First-principles data

| Compound | Space group | System | Method | Result |
|---|---|---|---|---|
| Heusler MnNi2Sb | - | - | GGA-PBEsol | min. optical phonon freq. at Γ (imag. as negative) 131.7 cm^-1 |
| tetragonal CCdN2 | I-42d | (100) in-plane biaxial strain of +0.75% | PET-OMAD-S+D3(BJ) (machine-learned potential) | min. optical phonon freq. at Γ (imag. as negative) 22.74 cm^-1 |
| rhombohedral Al2As3In3Sb2 | R3m | (10-10) in-plane biaxial strain of -1.5% | GGA-PBEsol | min. optical phonon freq. at Γ (imag. as negative) 25.93 cm^-1 |
| Ba2MgS2Br2 | I4/mmm | - | r²SCAN | min. optical phonon freq. at Γ (imag. as negative) 53.37 cm^-1; mean κ_lat (T = 300 K) 1.244 W/mK; lattice contribution to the thermal conductivity normal to the c axis at 300 K 1.532 W/mK; lattice thermal conductivity κ_L along c at 300 K 0.669 W/mK; average κ_L at 300 K (isotopically pure) 1.257 W/mK |